We ran r2SCAN on tetragonal Y4Pd15Sn in P4/mmm, tetragonal and found that its number of electrons in occupied 5p states per Sn atom is 2.3 and its centre of gravity of the occupied Sn 5p states with respect to the Fermi energy is -4.35 eV. When monoclinic CsK2Te2 in P21/m, monoclinic is calculated with r2SCAN+rVV10, the number of electrons in occupied 5p states per Te atom is 5.0 and the centre of gravity of the occupied Te 5p states with respect to the Fermi energy is -1.96 eV. When monoclinic La4SiTeSe2 in P2/m, monoclinic is calculated with r2SCAN+rVV10, the number of electrons in occupied 5s states per Te atom is 1.5, the centre of gravity of the occupied Te 5s states with respect to the Fermi energy is -12.03 eV, the number of electrons in occupied 5p states per Te atom is 4.3, the centre of gravity of the occupied Te 5p states with respect to the Fermi energy is -3.74 eV, the number of electrons in occupied 4p states per Se atom is 4.5 and the centre of gravity of the occupied Se 4p states with respect to the Fermi energy is -4.10 eV. When rhombohedral CaLa2Co in R-3m, rhombohedral is calculated with r2SCAN, the number of electrons in occupied 5d states per La atom is 2.3, the centre of gravity of the occupied La 5d states with respect to the Fermi energy is -1.59 eV, the number of electrons in occupied 4f states per La atom is 0.2, the centre of gravity of the occupied La 4f states with respect to the Fermi energy is -1.37 eV, the number of electrons in occupied 3d states per Co atom is 8.0 and the centre of gravity of the occupied Co 3d states with respect to the Fermi energy is -1.58 eV. We ran r2SCAN+rVV10 on triclinic C14H20N2O2S in P-1, triclinic and found that its number of electrons in occupied 2p states per N atom is 3.1, its occupied N 2p band center relative to the valence band maximum is -4.12 eV, its number of electrons in occupied 3p states per S atom is 1.5 and its occupied S 3p band center relative to the valence band maximum is -6.88 eV. We ran r2SCAN on monoclinic Ag2ScSn3Se6 in C2/m, monoclinic and found that its number of electrons in occupied 4p states per Se atom is 4.7 and its centre of gravity of the occupied Se 4p states with respect to the Fermi energy is -3.11 eV. We ran r2SCAN+U on cubic Ra2ScUO6 in Fm-3m, cubic and found that its number of electrons in occupied 2p states per O atom is 4.9 and its occupied O 2p band center relative to the valence band maximum is -2.72 eV. We ran r2SCAN on tetragonal Mg2In9Bi in P4/mmm, tetragonal and found that its number of electrons in occupied 5s states per In atom is 1.3, its centre of gravity of the occupied In 5s states with respect to the Fermi energy is -4.78 eV, its number of electrons in occupied 5p states per In atom is 2.0, its centre of gravity of the occupied In 5p states with respect to the Fermi energy is -3.46 eV, its number of electrons in occupied 6s states per Bi atom is 1.8 and its centre of gravity of the occupied Bi 6s states with respect to the Fermi energy is -10.70 eV. When tetragonal Sr2Pt3CuAl4 in P-4m2, tetragonal is calculated with r2SCAN, the number of electrons in occupied 5d states per Pt atom is 9.2, the centre of gravity of the occupied Pt 5d states with respect to the Fermi energy is -3.77 eV, the number of electrons in occupied 3d states per Cu atom is 9.8, the centre of gravity of the occupied Cu 3d states with respect to the Fermi energy is -3.37 eV, the number of electrons in occupied 3p states per Al atom is 2.3 and the centre of gravity of the occupied Al 3p states with respect to the Fermi energy is -3.15 eV. We ran r2SCAN on trigonal La3Ga2AlO9 in P-3m1, trigonal and found that its number of electrons in occupied 4p states per Ga atom is 0.7, its occupied Ga 4p band center relative to the valence band maximum is -3.84 eV, its number of electrons in occupied 3p states per Al atom is 0.6, its occupied Al 3p band center relative to the valence band maximum is -3.71 eV, its number of electrons in occupied 2p states per O atom is 4.9 and its occupied O 2p band center relative to the valence band maximum is -1.99 eV. We ran r2SCAN on monoclinic Sc4FeSb in C2/c, monoclinic and found that its number of electrons in occupied 3d states per Sc atom is 1.9, its centre of gravity of the occupied Sc 3d states with respect to the Fermi energy is -1.47 eV, its number of electrons in occupied 3d states per Fe atom is 6.9, its centre of gravity of the occupied Fe 3d states with respect to the Fermi energy is -2.23 eV, its number of electrons in occupied 5s states per Sb atom is 1.6 and its centre of gravity of the occupied Sb 5s states with respect to the Fermi energy is -10.05 eV. We ran r2SCAN+rVV10 on orthorhombic Sr11InSb9 in Iba2, orthorhombic and found that its number of electrons in occupied 5s states per In atom is 1.2, its occupied In 5s band center relative to the valence band maximum is -5.96 eV, its number of electrons in occupied 5p states per In atom is 2.1, its number of electrons in occupied 5s states per Sb atom is 1.8, its occupied Sb 5s band center relative to the valence band maximum is -8.45 eV and its number of electrons in occupied 5p states per Sb atom is 4.6. We ran r2SCAN on La3In in I4/mmm and found that its number of electrons in occupied 5p states per In atom is 2.1 and its centre of gravity of the occupied In 5p states with respect to the Fermi energy is -1.32 eV. When La2MgGa3Al4 in P-4m2 is calculated with r2SCAN, the number of electrons in occupied 5d states per La atom is 2.3, the centre of gravity of the occupied La 5d states with respect to the Fermi energy is -2.38 eV, the number of electrons in occupied 4f states per La atom is 0.2, the centre of gravity of the occupied La 4f states with respect to the Fermi energy is -1.47 eV, the number of electrons in occupied 4s states per Ga atom is 1.0 and the centre of gravity of the occupied Ga 4s states with respect to the Fermi energy is -7.21 eV. We ran r2SCAN on tetragonal Hf2TiPd2Al5 in P4/mbm, tetragonal and found that its number of electrons in occupied 5d states per Hf atom is 3.0, its centre of gravity of the occupied Hf 5d states with respect to the Fermi energy is -2.62 eV, its number of electrons in occupied 3d states per Ti atom is 3.0, its centre of gravity of the occupied Ti 3d states with respect to the Fermi energy is -1.46 eV, its number of electrons in occupied 4d states per Pd atom is 9.2 and its centre of gravity of the occupied Pd 4d states with respect to the Fermi energy is -4.87 eV. When C6H13ClN2 in Cmc21 is calculated with r2SCAN+rVV10, the number of electrons in occupied 3p states per Cl atom is 5.7 and the occupied Cl 3p band center relative to the valence band maximum is -0.92 eV. When orthorhombic TmSnGe in Cmcm, orthorhombic is calculated with r2SCAN, the number of electrons in occupied 4s states per Ge atom is 1.4, the centre of gravity of the occupied Ge 4s states with respect to the Fermi energy is -8.38 eV, the number of electrons in occupied 4p states per Ge atom is 2.8 and the centre of gravity of the occupied Ge 4p states with respect to the Fermi energy is -2.79 eV. We ran r2SCAN on orthorhombic LaYPdZn in Amm2, orthorhombic and found that its number of electrons in occupied 5d states per La atom is 2.5, its centre of gravity of the occupied La 5d states with respect to the Fermi energy is -1.79 eV, its number of electrons in occupied 4f states per La atom is 0.2, its centre of gravity of the occupied La 4f states with respect to the Fermi energy is -1.57 eV, its number of electrons in occupied 4d states per Y atom is 2.0 and its centre of gravity of the occupied Y 4d states with respect to the Fermi energy is -1.69 eV. We ran r2SCAN on orthorhombic MoNi2Rh in Pmm2, orthorhombic and found that its number of electrons in occupied 4d states per Mo atom is 5.2, its centre of gravity of the occupied Mo 4d states with respect to the Fermi energy is -3.32 eV, its number of electrons in occupied 3d states per Ni atom is 8.8, its centre of gravity of the occupied Ni 3d states with respect to the Fermi energy is -2.18 eV, its number of electrons in occupied 4d states per Rh atom is 8.2 and its centre of gravity of the occupied Rh 4d states with respect to the Fermi energy is -3.45 eV. We ran r2SCAN+rVV10 on tetragonal Sr2RhBiN in P4/mmm, tetragonal and found that its number of electrons in occupied 4d states per Rh atom is 8.0, its centre of gravity of the occupied Rh 4d states with respect to the Fermi energy is -2.42 eV, its number of electrons in occupied 6s states per Bi atom is 1.8, its centre of gravity of the occupied Bi 6s states with respect to the Fermi energy is -10.48 eV, its number of electrons in occupied 6p states per Bi atom is 4.4 and its centre of gravity of the occupied Bi 6p states with respect to the Fermi energy is -1.89 eV. When tetragonal YPd2O4 in I41/a, tetragonal is calculated with r2SCAN, the number of electrons in occupied 4d states per Y atom is 1.1, the centre of gravity of the occupied Y 4d states with respect to the Fermi energy is -3.67 eV, the number of electrons in occupied 4d states per Pd atom is 8.4, the centre of gravity of the occupied Pd 4d states with respect to the Fermi energy is -2.82 eV, the number of electrons in occupied 2p states per O atom is 4.9 and the centre of gravity of the occupied O 2p states with respect to the Fermi energy is -3.32 eV. When rhombohedral Ba3In2(HPO3)6 in R-3, rhombohedral is calculated with r2SCAN, the number of electrons in occupied 5p states per Ba atom is 6.0, the occupied Ba 5p band center relative to the valence band maximum is -10.07 eV, the number of electrons in occupied 5s states per In atom is 0.5, the occupied In 5s band center relative to the valence band maximum is -6.24 eV, the number of electrons in occupied 5p states per In atom is 0.8 and the occupied In 5p band center relative to the valence band maximum is -4.51 eV. When LiUCl4 in I41/a is calculated with r2SCAN+U, the number of electrons in occupied 6d states per U atom is 1.6, the number of electrons in occupied 5f states per U atom is 3.2, the occupied U 5f band center relative to the valence band maximum is -0.17 eV, the number of electrons in occupied 3p states per Cl atom is 5.5 and the occupied Cl 3p band center relative to the valence band maximum is -4.07 eV. When triclinic CaAg2ZnF8 in P-1, triclinic is calculated with r2SCAN, the number of electrons in occupied 4d states per Ag atom is 9.3, the occupied Ag 4d band center relative to the valence band maximum is -2.33 eV, the number of electrons in occupied 3d states per Zn atom is 9.9, the occupied Zn 3d band center relative to the valence band maximum is -3.69 eV, the number of electrons in occupied 2p states per F atom is 5.7 and the occupied F 2p band center relative to the valence band maximum is -3.19 eV.